HSE06 + SOC predicts that Cu2InGaS4 (I-42m) has an a-axis Seebeck coefficient α_a (undoped, T = 900 K) of -470 μV K⁻¹ and an intrinsic S_cc(900 K) of -463 μV K⁻¹. HSE06 + SOC predicts that spinel Zr3N4 has an intrinsic Seebeck coefficient at 900 K of -338 μV K⁻¹. r2SCAN + SOC predicts that half-Heusler VRuSb (F-43m, no. 216) (remark: The undoped crystal's own electrons and holes change the coefficient by 10 μV/K or more up to 10¹⁹ per cm³ at 600 K and up to 10²⁰ at 900 K, and the second set's often at heavier doping and lower temperature too. Those values, of which some even have their sign reversed, hang on the gap, and on giving electrons and holes the same relaxation time. HSE06 gives these bands a gap of 1.05 eV) has an intrinsic Seebeck coefficient at 300 K of -142 μV K⁻¹, an intrinsic Seebeck coefficient at 600 K of -54 μV K⁻¹ and an intrinsic Seebeck coefficient at 900 K of -28 μV K⁻¹. r2SCAN + SOC predicts that CaBiO3 (P2_1/c, no. 14) (remark: The undoped crystal's own electrons and holes change the coefficient by 10 μV/K or more up to 10¹⁹ per cm³ at 900 K, and the second set's often at heavier doping and lower temperature too. Those values hang on the gap, and on giving electrons and holes the same relaxation time. r2SCAN usually makes a gap too narrow. HSE06 gives these bands a gap of 1.44 eV) has a Seebeck coefficient S of the undoped material in its most conductive direction at 900 K of -47 μV K⁻¹, an intrinsic S at T = 600 K along the principal axis with the second-largest σ of -283 μV K⁻¹, an intrinsic S at T = 900 K along the principal axis with the second-largest σ of -254 μV K⁻¹, an intrinsic S at T = 600 K along the principal axis with the smallest σ of -798 μV K⁻¹ and an intrinsic S at T = 900 K along the principal axis with the smallest σ of -514 μV K⁻¹. HSE06 + SOC predicts that Zn2Sn2Sb3P (C2, no. 5) has a Seebeck coefficient S of the undoped material in its most conductive direction at 300 K of 25 μV K⁻¹, a Seebeck coefficient S of the undoped material in its most conductive direction at 600 K of -40 μV K⁻¹, a Seebeck coefficient S of the undoped material in its most conductive direction at 900 K of -52 μV K⁻¹, an intrinsic S at T = 300 K along the principal axis with the second-largest σ of -357 μV K⁻¹, an intrinsic S at T = 600 K along the principal axis with the second-largest σ of -211 μV K⁻¹ and an intrinsic S at T = 900 K along the principal axis with the second-largest σ of -153 μV K⁻¹. HSE06 + SOC gives YCu2ScTe4 (P2/m, no. 10) an intrinsic Seebeck coefficient at 300 K of 134 μV K⁻¹, an intrinsic Seebeck coefficient at 600 K of 85 μV K⁻¹ and an intrinsic Seebeck coefficient at 900 K of 78 μV K⁻¹. HSE06 + SOC predicts that Sb3SeS3 (P-1, no. 2) has an intrinsic Seebeck coefficient at 300 K of -1 μV K⁻¹, an intrinsic Seebeck coefficient at 600 K of -2 μV K⁻¹ and an intrinsic Seebeck coefficient at 900 K of -4 μV K⁻¹. HSE06 + SOC gives CaSn4Se5 (Immm) an intrinsic S_cc(300 K) of 47 μV K⁻¹ and an intrinsic S_cc(900 K) of -22 μV K⁻¹. HSE06 + SOC predicts that RhSbS4 (C2/m) has a Seebeck coefficient S of the undoped material in its most conductive direction at 900 K of 780 μV K⁻¹, an intrinsic S at T = 900 K along the principal axis with the second-largest σ of 117 μV K⁻¹ and an intrinsic S at T = 900 K along the principal axis with the smallest σ of -354 μV K⁻¹. r2SCAN + SOC gives Cd4BeSe5 (I-4, no. 82) an a-axis Seebeck coefficient α_a (undoped, T = 900 K) of -570 μV K⁻¹ and an intrinsic S_cc(900 K) of -588 μV K⁻¹. r2SCAN + SOC gives TlInS2-III (remark: The undoped crystal's own electrons and holes change the coefficient by 10 μV/K or more up to 10¹⁸ per cm³ at 600 K and up to 10¹⁹ at 900 K, and the second set's often at heavier doping and lower temperature too. Those values hang on the gap, and on giving electrons and holes the same relaxation time. r2SCAN usually makes a gap too narrow. HSE06 gives these bands a gap of 0.82 eV) an intrinsic Seebeck coefficient at 600 K of -55 μV K⁻¹. HSE06 + SOC predicts that BaAlGeF (P4/nmm, no. 129) has an a-axis Seebeck coefficient α_a (undoped, T = 300 K) of 16 μV K⁻¹, an a-axis Seebeck coefficient α_a (undoped, T = 600 K) of 34 μV K⁻¹ and an a-axis Seebeck coefficient α_a (undoped, T = 900 K) of 39 μV K⁻¹. HSE06 + SOC gives BaCu2Se2 (I4/mmm, no. 139) an intrinsic Seebeck coefficient at 600 K of -335 μV K⁻¹ and an intrinsic Seebeck coefficient at 900 K of -308 μV K⁻¹. HSE06 + SOC predicts that Ba2Ca2P2S (I4/mmm, no. 139) has an intrinsic Seebeck coefficient at 600 K of -330 μV K⁻¹ and an intrinsic Seebeck coefficient at 900 K of -272 μV K⁻¹. HSE06 + SOC predicts that CaBi2O4 (Imma, no. 74) has an a-axis Seebeck coefficient α_a (undoped, T = 900 K) of 188 μV K⁻¹ and an intrinsic S_cc(900 K) of -883 μV K⁻¹. HSE06 + SOC predicts that SrCa2BN3 (P4/mmm, no. 123) has an a-axis Seebeck coefficient α_a (undoped, T = 600 K) of -4 μV K⁻¹, an a-axis Seebeck coefficient α_a (undoped, T = 900 K) of 16 μV K⁻¹, an intrinsic S_cc(600 K) of -847 μV K⁻¹ and an intrinsic S_cc(900 K) of -604 μV K⁻¹. HSE06 + SOC gives Zr2Pd2AlBi (I-42d) an intrinsic Seebeck coefficient at 600 K of -302 μV K⁻¹ and an intrinsic Seebeck coefficient at 900 K of -238 μV K⁻¹. HSE06 + SOC predicts that AgCdInS3 (Cm, no. 8) has an intrinsic Seebeck coefficient at 900 K of -438 μV K⁻¹. r2SCAN + SOC gives Cu2GeTe3 (Imm2, no. 44) (remark: The undoped crystal's own electrons and holes change the coefficient by 10 μV/K or more up to 10²¹ per cm³ at 300 K, up to 10²¹ at 600 K and up to 10²¹ at 900 K, and the second set's often at heavier doping and lower temperature too. Those values, of which some even have their sign reversed, hang on the overlap, and on giving electrons and holes the same relaxation time. r2SCAN can close a real gap) an intrinsic S_cc(300 K) of 18 μV K⁻¹, an intrinsic S_cc(600 K) of 36 μV K⁻¹ and an intrinsic S_cc(900 K) of 51 μV K⁻¹. r2SCAN + SOC predicts that B1 HoN (remark: The undoped crystal's own electrons and holes change the coefficient by 10 μV/K or more up to 10¹⁹ per cm³ at 600 K and up to 10²⁰ at 900 K, and the second set's often at heavier doping and lower temperature too. Those values, of which some even have their sign reversed, hang on the gap, and on giving electrons and holes the same relaxation time. r2SCAN usually makes a gap too narrow. In the DFT code and without spin-orbit coupling, HSE06 gives these bands a gap of 0.89 eV) has an intrinsic Seebeck coefficient at 300 K of -359 μV K⁻¹, an intrinsic Seebeck coefficient at 600 K of -207 μV K⁻¹ and an intrinsic Seebeck coefficient at 900 K of -143 μV K⁻¹. r2SCAN + SOC gives BaAgAuGeSe4 (C2) (remark: The undoped crystal's own electrons and holes change the coefficient by 10 μV/K or more up to 10¹⁸ per cm³ at 600 K and up to 10¹⁹ at 900 K, and the second set's often at heavier doping and lower temperature too. Those values hang on the gap, and on giving electrons and holes the same relaxation time. r2SCAN usually makes a gap too narrow. HSE06 gives these bands a gap of 0.81 eV) a Seebeck coefficient S of the undoped material in its most conductive direction at 300 K of 400 μV K⁻¹, a Seebeck coefficient S of the undoped material in its most conductive direction at 600 K of 224 μV K⁻¹, a Seebeck coefficient S of the undoped material in its most conductive direction at 900 K of 165 μV K⁻¹, an intrinsic S at T = 300 K along the principal axis with the second-largest σ of -104 μV K⁻¹, an intrinsic S at T = 600 K along the principal axis with the second-largest σ of -65 μV K⁻¹ and an intrinsic S at T = 900 K along the principal axis with the second-largest σ of -42 μV K⁻¹. r2SCAN + SOC predicts that NaBaBi (P-62m, no. 189) (remark: The undoped crystal's own electrons and holes change the coefficient by 10 μV/K or more up to 10¹⁸ per cm³ at 600 K and up to 10¹⁹ at 900 K, and the second set's often at heavier doping and lower temperature too. Those values, of which some even have their sign reversed, hang on the gap, and on giving electrons and holes the same relaxation time. r2SCAN usually makes a gap too narrow. HSE06 gives these bands a gap of 0.47 eV) has an intrinsic Seebeck coefficient at 300 K of -409 μV K⁻¹, an intrinsic Seebeck coefficient at 600 K of -262 μV K⁻¹ and an intrinsic Seebeck coefficient at 900 K of -212 μV K⁻¹. r2SCAN + SOC predicts that Er2Mo2C3 (C2/m, no. 12) (remark: The undoped crystal's own electrons and holes change the coefficient by 10 μV/K or more up to 10²¹ per cm³ at 300 K, up to 10²¹ at 600 K and up to 10²¹ at 900 K, and the second set's often at heavier doping and lower temperature too. Those values, of which some even have their sign reversed, hang on the overlap, and on giving electrons and holes the same relaxation time. r2SCAN can close a real gap) has an intrinsic S at T = 300 K along the principal axis with the smallest σ of -25 μV K⁻¹, an intrinsic S at T = 600 K along the principal axis with the smallest σ of -37 μV K⁻¹ and an intrinsic S at T = 900 K along the principal axis with the smallest σ of -39 μV K⁻¹. HSE06 + SOC predicts that CsCu2Sc3Te6 (C2/m, no. 12) has an intrinsic S at T = 300 K along the principal axis with the smallest σ of 215 μV K⁻¹, an intrinsic S at T = 600 K along the principal axis with the smallest σ of 126 μV K⁻¹ and an intrinsic S at T = 900 K along the principal axis with the smallest σ of 115 μV K⁻¹.